First-principles data

| Compound | Space group | Method | Result |
|---|---|---|---|
| AgInTe2 | R3m | AM05 | unit cell volume (hexagonal axes, 12 atoms) 326.8 Å³; volume per atom 27.24 Å³ |
| NaNi17CuIn36Sn5 | P1, no. 1 | PBEsol | unit cell volume (60 atoms) 1147 Å³ |
| gamma′-TaCo3 | - | OFR2 | unit cell volume (4 atoms) 46.28 Å³ |
| Sc4Ni6SiGe | P-3m1, no. 164 | MACE-MPA-0 (machine-learned potential) | unit cell volume 169.2 Å³; number of atoms in the cell 12; volume per atom 14.10 Å³ |
| RuNiGa2 | P4/mmm | LDA | cell volume (Z = 1) 49.50 Å³ |
| LaCN2I | P21/m, no. 11 | r2SCAN+rVV10 | unit cell volume 184.3 Å³; number of formula units Z 2 |
| La2Au4Zn2AlGa | C222 | HSE06 | unit cell volume (20 atoms) 424.4 Å³ |
| CaCu7O8 | P42/m, no. 84 | r2SCAN+U | unit cell volume 666.9 Å³; number of formula units Z 4; volume per atom 10.42 Å³ |
| Pt2CuZn5 | I4/mmm, no. 139 | PBEsol | conventional cell volume (Z = 2) 216.1 Å³ |
| Nb2RuAl3 | P63/mmc, no. 194 | r2SCAN | unit-cell volume 185.4 Å³; number of formula units Z 2; volume per atom 15.45 Å³ |
| ZrNiSi | Imm2, no. 44 | r2SCAN | unit cell volume 179.9 Å³; number of formula units Z 4; volume per atom 14.99 Å³ |
| MgAg2Au3 | Cmmm, no. 65 | r2SCAN | cell volume (Z = 4) 416.2 Å³; volume per atom 17.34 Å³ |
| NaFeNbS3 | P21/m, no. 11 | r2SCAN | conventional cell volume 223.2 Å³; number of atoms in the cell 12 |
| NaEuCd2 | P4/mmm | PBE | unit cell volume 114.4 Å³; number of formula units Z 1; volume per atom 28.60 Å³ |
| Lu4Se5S | P-1 | r2SCAN | unit cell volume (10 atoms) 262.5 Å³; volume per atom 26.25 Å³ |
| MnCrF6 | R-3, no. 148 | r2SCAN+rVV10 | unit cell volume (hexagonal axes, 24 atoms) 274.6 Å³ |
| Ti2IrRhSb2 | P-4m2, no. 115 | r2SCAN | conventional cell volume (6 atoms) 114.9 Å³; volume per atom 19.14 Å³ |
| InAlPAs | Pmm2, no. 25 | PBE | cell volume 99.35 Å³; number of formula units Z 1; volume per atom 24.84 Å³ |
| U2MoWN8 | I4/mmm, no. 139 | r2SCAN | unit-cell volume 262.1 Å³; number of formula units Z 2; volume per atom 10.92 Å³ |
| Hf4Nb3WC6 | P1, no. 1 | r2SCAN | volume of the conventional unit cell (14 atoms) 184.3 Å³ |
| TlAg2Ga3Al4Se12 | P21, no. 4 | r2SCAN | unit-cell volume (44 atoms) 1148 Å³; volume per atom 26.09 Å³ |
| PbPd2O3 | Cmmm, no. 65 | LDA | volume of the unit cell 169.1 Å³; number of formula units Z 2 |
| CaAsO2Cl | P21/m, no. 11 | LDA | conventional cell volume 168.6 Å³; number of atoms in the cell 10 |
| PbZnF6 | R-3, no. 148 | r2SCAN+rVV10 | volume of the unit cell (hexagonal axes, Z = 3) 317.0 Å³; volume per atom 13.21 Å³ |
| ZnInAsSe | Pmn21, no. 31 | r2SCAN+rVV10 | unit cell volume 202.2 Å³; number of atoms in the cell 8 |
| Rb2MnTe2 | Ibam, no. 72 | r2SCAN+rVV10 | unit-cell volume (Z = 4) 774.8 Å³ |
| Ge3Sn | P-4m2, no. 115 | MACE-MPA-0 (machine-learned potential) | unit cell volume 104.3 Å³; number of atoms in the cell 4; volume per atom 26.06 Å³ |
| SrCaAuAl | Amm2, no. 38 | PET-OMAD-S (machine-learned potential) | unit cell volume (8 atoms) 226.4 Å³ |
| LaFAt2 | R3m, no. 160 | r2SCAN+rVV10 | volume of the unit cell (hexagonal axes, 12 atoms) 392.8 Å³ |
| Ca6SeTeS4 | C2, no. 5 | PET-OMat-S (machine-learned potential) | cell volume 609.9 Å³; number of formula units Z 2 |
| Ga2TeSe2 | P1, no. 1 | PBEsol | volume of the conventional unit cell (Z = 2) 266.3 Å³ |
| SrCa3Au2O4Cl2 | Pm, no. 6 | SevenNet-l3i5 (machine-learned potential) | cell volume V 242.5 Å³; number of formula units Z 1 |